TASK predicts that Cu2InO4 in I4_1/a (remark: other calculations of this phase find no net moment) has a magnetic moment of 1.00 μB/formula unit.

r²SCAN predicts that double perovskite cesium sodium iron chloride (remark: in its own antiferromagnetic order) has a total spin moment per formula unit of 0.00 μB.